formula; space group; system; method; remark; result
NaP₁₅; P-1; -; r2SCAN+rVV10; -; "in-plane electron effective mass 0.92 m_e; electron DOS mass mde 1.9 m_e; effective DOS Nc (T = 300 K) 6.7e+19 per cm³; E_CB2 − E_CB1 0.04 eV; mh* 2.3 m_e; in-plane hole effective mass 2.0 m_e"
La2Y3Ni2; C2/m; -; r²SCAN; -; density of states at the Fermi energy 0.93 per eV per atom
Cd3Zn2SSe4; Cm; neutral Se vacancy (next to 3 Cd and 1 Zn), 30-atom cell; r²SCAN; -; "average outward displacement of the defect's nearest neighbors -0.350 angstrom; max. displacement of host atoms 0.587 angstrom"
indium tantalate; Pnc2; -; HSE06; -; "optical permittivity ε_opt 4.30; refractive index (RI) 2.07; birefringence 0.074; sub-bandgap reflectance 0.122; electronic dipole polarizability 9.08 Å³ per formula unit"
AsAuBa₄O; Cmcm; -; r2SCAN+rVV10; -; density of states at the Fermi energy 0.32 per eV per atom
CN6O; Pnma; +2.25% biaxial strain in the (001) plane; LDA; doubtful: the differences between the cells may be largely numerical noise or rounding; CBM effective mass 3.28 m_e
Ba₃BrInSe₄; I4/mcm; at 300 K; r2SCAN+rVV10; -; "size of cubic forces relative to harmonic forces in per cent for classical thermal motion 21; percentage share of four-phonon interactions in the scattering of heat-conducting phonons 24; percentage of κ_lat carried by phonon coherences 38"
CuMg₅Zn₄; P4/mmm; -; r²SCAN; -; "unit cell dimension a 3.210 angstrom; c-axis length 16.39 angstrom"
CeO₆PuSr₂; P2₁/c; -; r²SCAN; -; magnetic moment per atom 0.40 μB per atom
CaCl₈In₃Na₃; R-3m; -; r2SCAN+rVV10; -; "electron effective mass in the ab plane 0.57 m_e; electron m* (∥ c) 0.72 m_e"
Al₀.₁₈₇₅Ga₀.₈₁₂₅As/GaP heterostructure, pseudomorphic on AlP(001); -; -; HSE06 + spin-orbit coupling; -; "band offset CBM(second layer) − CBM(first layer) -0.008 eV; band offset VBM(first layer) − VBM(second layer) 0.559 eV; calculated band gap Eg of the first layer 1.598 eV; calculated band gap Eg of the second layer 2.149 eV"
GaO₆ScTe; P-31c; -; r²SCAN; -; "Sc RMS displacement per axis at 0 K 0.041 angstrom; Ga RMS displacement per axis at 0 K 0.036 angstrom; Te RMS displacement per axis at 0 K 0.027 angstrom; O RMS displacement per axis at 0 K 0.052 angstrom"
epsilon1-Cu3Ge; Pmmn; (010) surface, ending in half a plane of CuGe over 2 Cu; r²SCAN; -; "change in distance of the outermost Cu atoms from the slab midplane on relaxation -0.22 angstrom; change in distance of the outermost Ge atoms from the slab midplane on relaxation -0.13 angstrom"
UAu2Al; Pnma; -; r²SCAN; -; "maximum sphere-projected spin moment 2.56 Bohr magnetons; splitting between spin-up and spin-down bands averaged over the top 1 eV of filled states 0.028 eV; avg. spin splitting (CBM to CBM + 1 eV) 0.053 eV; energy of the most stable non-altermagnetic spin configuration with respect to the most stable altermagnetic one 7.3 meV per magnetic atom"
B₃Ca₄LiN₆; Im-3m; hole transport; HSE06 + spin-orbit coupling; -; "Seebeck coefficient (1e+18 cm⁻³ doping, 300 K) 558 uV/K; Seebeck coefficient (1e+19 cm⁻³ doping, 300 K) 361 uV/K; Seebeck coefficient (1e+20 cm⁻³ doping, 300 K) 177 uV/K; Seebeck coefficient (1e+21 cm⁻³ doping, 300 K) 51 uV/K"
FeMgP; Pnma; -; r²SCAN; -; magnetic moment per atom 0.00 μB per atom
In₃Zn₂; P4/mbm; (101) surface, 12.6 Å film; GGA-PBEsol; -; surface energy σ 0.58 J m-2
FePt₈Rh₂; C2/m; -; r²SCAN; -; density of states at the Fermi energy 1.02 per eV per atom
Ca₁₂MgZn₆; Im-3; -; r²SCAN; -; atomic volume 31.4 Å³/atom
Cd4Ta2O9; P-3c1; -; HSE06; -; magnetic moment per atom 0.00 μB per atom
Dy₆O₁₂Se; R-3; -; r²SCAN; -; "NN Se–O separation 1.84 angstrom; NN Dy–O separation 2.17 angstrom"
Bi₃Ni; Pnma; neutral missing Bi atom, site 4c at 0.38 0.25 0.08, Bi-rich; r2SCAN+rVV10; -; ΔEf 0.29 eV
Co₅Ni₃Pt₂; P3m1; -; SevenNet-0 (machine-learned potential); -; atomic volume 12.0 Å³/atom
Ga₂S₄Sb; P4/nnc; -; HSE06; -; calculated electronic band gap 2.99 eV
HfTiAu2; P4mm; at 2.5 GPa; r²SCAN; -; "unit cell dimension a 3.396 angstrom; c-axis length 6.168 angstrom; mass per unit volume 14.48 g/cm^3; ⟨dNN⟩ 2.775 angstrom; shortest Hf nearest-neighbour distance 2.816 angstrom; first-shell Hf bond distance (max.) 3.396 angstrom"
Ag2PO3F; C2/c; electrons; HSE06 + spin-orbit coupling; -; "Seebeck coefficient (1e+18 cm⁻³ doping, 300 K) -401 uV/K; Seebeck coefficient (1e+19 cm⁻³ doping, 300 K) -210 uV/K; Seebeck coefficient (1e+20 cm⁻³ doping, 300 K) -67 uV/K"
Al₂Ti₃Zn; P4/mmm; -; r²SCAN; -; "hyperbolic bandwidth 0.00 eV; average interband ε₂ between 800 and 2500 nm 33"
SrLaGaO4; I4mm; Ga vacancy; HSE06; -; "(-/3-) level relative to the valence band maximum 1.59 eV; (-/3-) level's depth below the conduction band minimum 3.19 eV"
rubidium ditungstate; P2₁/c; -; r2SCAN+U; -; "G 33 GPa; Young modulus 83 GPa"
Hg2Cd3Se3Te2; R3m; -; PET-OMat-S (machine-learned potential); without LO-TO splitting; top zone-centre optical mode 171 cm^-1
AlTa₄Te₈; F-43m; -; r2SCAN+rVV10; -; "crystal binding energy relative to isolated atoms 4.83 eV per atom; E_form (SOC) -0.426 eV per atom"
CuF₄V; P2₁; -; r2SCAN+U; -; atomic volume 13.1 Å³/atom